Al2SiSe in I-42d; AFQMC on cohesion (with the RPA's size correction); AFQMC cohesive energy: 4.024 eV atom⁻¹; relative correlation contribution to the cohesive energy: 37 %
AgZnGaS3 in Cm; AFQMC on cohesion (with the RPA's size correction); AFQMC cohesive energy: 3.473 eV atom⁻¹; relative correlation contribution to the cohesive energy: 41 %
A-type Y2O3 in P-3m1; AFQMC on cohesion (with the RPA's size correction); AFQMC cohesive energy: 7.22 eV atom⁻¹; relative correlation contribution to the cohesive energy: 29 % [experiment: Y2O3 (Ia-3): cohesive energy 7.257 eV per atom (heats of formation)]
ScSe2 in C2/m; AFQMC on cohesion (with the RPA's size correction); AFQMC cohesive energy: 4.60 eV atom⁻¹; relative correlation contribution to the cohesive energy: 38 %